[PBE+D3(BJ)] TaWSSe3 [P3m1]: unit cell volume (6 atoms) = 119.6 Å³
[BLYP] Zr-Ag compound Zr2Ag [No. 139]: unit cell volume (Z = 2) = 134.5 Å³
[optPBE-vdW] Ba-Pd-Au-Bi compound Ba2Pd4AuBi3 [No. 115]: unit cell volume (10 atoms) = 263.8 Å³
[LDA] Ru3Ge [P63/mmc]: unit cell volume (Z = 2) = 107.0 Å³
[PET-OMat-S (machine-learned potential)] tungsten nickel silicide (WNiSi4) [No. 12]: unit cell volume (24 atoms) = 345.3 Å³
[r²SCAN] calcium aluminum silicide (Ca2Al3Si4) [No. 36]: unit cell volume (36 atoms) = 672.1 Å³
[PBE+D3(BJ)] Cu2AsBr [No. 156]: unit cell volume (Z = 1) = 80.92 Å³
[sX-LDA] NaSbTe2 [No. 99]: unit cell volume (4 atoms) = 119.1 Å³
[PBEsol] In4Al2P3As3 [No. 146]: unit cell volume (hexagonal axes) = 896.0 Å³, number of formula units Z = 3
[SevenNet-l3i5 (machine-learned potential)] strontium manganese nickel arsenide (SrMnNiAs2) [No. 119]: unit cell volume = 191.4 Å³, number of formula units Z = 2
[r²SCAN] TbMo5ReSe2S6 [No. 1]: unit cell volume (15 atoms) = 291.9 Å³, volume per atom = 19.46 Å³
[revTPSS] Y8TcSi7O28 [No. 8]: unit cell volume = 1181 Å³, number of atoms in the cell = 88, volume per atom = 13.42 Å³
[PBEsol] D03 TaW3: unit cell volume = 257.3 Å³, number of atoms in the cell = 16
[r²SCAN+rVV10] α-B2O3 [P3121]: unit cell volume (Z = 3) = 133.2 Å³
[SevenNet-l3i5 (machine-learned potential)] Ta-W compound TaW2 [No. 69]: unit cell volume (Z = 4) = 201.3 Å³
[PBE] tetragonal pentatantalum trisilicide: unit cell volume = 513.1 Å³, number of atoms in the cell = 32